First-principles data

DFT-r2SCAN gives BiMg2GaO6 (R3) a dimensionless Fröhlich parameter α (electrons) of 1.22, an Eb of the large electron polaron of 86.5 meV, an electron large-polaron effective mass of 0.473 m_0, an average LO phonon energy of 70 meV, an optical dielectric constant entering the Fröhlich polaron model of 4.60 and a zero-frequency permittivity ε(0) used in polaron modelling of 13.1.